formula; symmetry; functional; result
orthorhombic Hf2ZrPd4Ge2Si2; Immm; r2SCAN; unit cell volume (Z = 2) 359.4 Å³
orthorhombic NaAu2As2; Cmcm; r2SCAN; unit cell volume (20 atoms) 502.4 Å³
V4BeGeC2; P-6m2; r2SCAN; "unit cell volume 89.36 Å³; number of atoms in the cell 8"
TiN; -; r2SCAN; "unit cell volume 76.22 Å³; number of formula units Z 4"
tetragonal Li2CuPS4; I-42m; r2SCAN; "unit cell volume (Z = 2) 291.9 Å³; volume per atom 18.25 Å³"
cubic perovskite NaNbO3; -; SevenNet-0 (machine-learned potential); "unit cell volume 64.43 Å³; number of formula units Z 1; volume per atom 12.89 Å³"
Ta8Pt; Fmmm; r2SCAN; "unit cell volume 632.8 Å³; number of formula units Z 4; volume per atom 17.58 Å³"
orthorhombic CoAsP2; Immm; r2SCAN; unit cell volume (32 atoms) 487.4 Å³
orthorhombic Sn2STe; Pmn2_1; r2SCAN+rVV10; "unit cell volume 229.5 Å³; number of formula units Z 2"
ErNi2B2C; I4/mmm; PBEsol; "unit cell volume 125.5 Å³; number of formula units Z 2"
tetragonal Fe2Pt9Ag; P4/mmm; r2SCAN; "unit cell volume 180.0 Å³; number of atoms in the cell 12"
Ni4V9O27; P1; r2SCAN+U; unit cell volume (Z = 2) 876.8 Å³
triclinic Rh(BF4)F2; P-1; r2SCAN; unit cell volume (16 atoms) 188.0 Å³
WMnFeAl; F-43m; PBEsol; "unit cell volume 195.0 Å³; number of atoms in the cell 16; volume per atom 12.19 Å³"
CuZnO2; P4/nmm; rev-vdW-DF2; unit cell volume (Z = 2) 98.76 Å³
orthorhombic Sc2BiSbO8; Immm; SCAN; "unit cell volume 296.2 Å³; number of atoms in the cell 24; volume per atom 12.34 Å³"
tetragonal Li2CdSnS4; I-42m; PBEsol; "unit cell volume 355.6 Å³; number of formula units Z 2"
body-centered cubic V; -; r2SCAN; "unit cell volume 26.52 Å³; number of atoms in the cell 2; volume per atom 13.26 Å³"
orthorhombic W2O5; Pba2; r2SCAN+U; "unit cell volume 173.0 Å³; number of formula units Z 2; volume per atom 12.36 Å³"
rhombohedral RbK2Ag3Sb2; R-3m; r2SCAN+rVV10; "unit cell volume (hexagonal axes, 24 atoms) 738.2 Å³; volume per atom 30.76 Å³"
trigonal MgCdZn2S4; P3m1; PBEsol; "unit cell volume 170.9 Å³; number of formula units Z 1"
cubic MgNiP; F-43m; PBEsol; unit cell volume (Z = 4) 170.7 Å³
tetragonal NaBF4; I-42m; r2SCAN; "unit cell volume 138.0 Å³; number of formula units Z 2"
Cu3Ag2Zn4; C2/m; r2SCAN; "unit cell volume 247.5 Å³; number of formula units Z 2"
LaMn2C2; Fddd; r2SCAN; unit cell volume (40 atoms) 522.0 Å³
cubic Au7Rh; Fm-3m; MS2; unit cell volume (Z = 4) 526.4 Å³
trigonal V2Cu; P-3m1; r2SCAN; "unit cell volume 76.76 Å³; number of atoms in the cell 6; volume per atom 12.79 Å³"
TiOBr; Pmmn; rev-vdW-DF2; "unit cell volume 107.7 Å³; number of atoms in the cell 6; volume per atom 17.95 Å³"
monoclinic Sr2Ca4SeTe5; C2/m; HSE06; "unit cell volume 793.2 Å³; number of formula units Z 2"
orthorhombic LaCdFe2O6; Pmc2_1; r2SCAN+U; unit cell volume (20 atoms) 229.4 Å³
LaZnGe; P63/mmc; r2SCAN; "unit cell volume 138.9 Å³; number of formula units Z 2"
tetragonal Pb2SnHfO6; P4/mmm; PBEsol; unit cell volume (10 atoms) 137.0 Å³